First-principles data

Within r²SCAN, the (101) facet of LaCoSi3 [I4mm] (a half layer of La termination above Si) is found to have a surface energy averaged over both terminations of 1.43 J m⁻² and a half the trace of the mean surface stress tensor (tensile positive) of 2.2 N/m.

Within a learned potential, melt-quenched amorphous Si0.85Al0.08Ti0.07O1.96 is found to have a ρ_mass of 2.222 g/cc, an atom density of 65.194 atoms/nm³ and a mean cation co-ordination number of 4.013.

CeYO2Te [I4mm] was studied in r²SCAN, where its total magnetic moment per atom equals 0.20 μB per atom.

Within r²SCAN+rVV10 with HSE06 band edges, strontium on the silver site (Sr(Ag)) in Ag2GeTe2S [Cmc21] (in the growth that favours it most) is found to have a formation energy (E_F = E_g/2) of 1.53 eV.

The (101) facet of ordered Ga0.5Al0.5N [I-42d] (a half layer of N termination above Ga, from the bulk band edges) was studied in r²SCAN, where its surface EA equals 3.53 eV.

CaF2-type NiSi2 was studied in r²SCAN with the coupling to phonons, where its linear specific heat coefficient γ_el (r2SCAN, incl. any SOC correction) equals 2.44 mJ/(mol K²).

Within r²SCAN, Ca2MgRh4Ga3 [P-4m2] is found to have a reflectivity for light of wavelength 450 nm of 54 %, a reflectivity for light of wavelength 550 nm of 59 %, a reflectivity for light of wavelength 633 nm of 61 % and a reflectivity for light of wavelength 650 nm of 61 %.

CdSiP2 [I-42d] was studied in PBEsol, at 300 K with vibrations, on the crystal relaxed again in that, where its atomic volume equals 21.1 Å³/atom.

Within r²SCAN shifted to the HSE06 gap, LiSrIrF6 [P312] is found to have a static refractive index n(0) of 1.53, a high-frequency dielectric constant of 2.34, an index of refraction n for 589 nm light of 1.54, a Δn (long-wavelength limit) of 0.005, a double refraction for 589 nm light of 0.005 and an Abbe coefficient of 74.

Within r²SCAN+rVV10, Rb3AuClF [P21/m] is found to have a mean Bader charge on rubidium atoms of 0.84 e, a mean Bader charge on gold atoms of -0.78 e, a mean Bader charge on chlorine atoms of -0.85 e and a mean Bader charge on fluorine atoms of -0.88 e.

Na3Li3Fe2(CO3)2(PO4)2 [P1] was studied in r²SCAN+U, where its total magnetic moment per atom equals 0.00 μB per atom.

NbPd2Cu [P4/mmm] was studied in GGA-PBEsol, where its E_form equals -0.05 eV/atom.

Within r²SCAN, YNi4Au [F-43m] is found to have a total magnetic moment per atom of 0.23 μB per atom.

KBeUS4 [P21/m] was studied in r²SCAN, where its atomic volume equals 22.6 Å³/atom.

Within GGA-PBEsol, Pb2CaMoO6 [C2/m] is found to have an atomic volume of 13.9 Å³/atom.

Er2Ni3Si5 [Ibam] was studied in r²SCAN, where its imaginary part of the interband dielectric function at 0.5 eV equals 62, its imaginary part of the interband dielectric function at 0.75 eV equals 45, its imaginary part of the interband dielectric function at 1 eV equals 37, its imaginary part of the interband dielectric function at 1.25 eV equals 27, its imaginary part of the interband dielectric function at 1.5 eV equals 21 and its imaginary part of the interband dielectric function at 2 eV equals 17.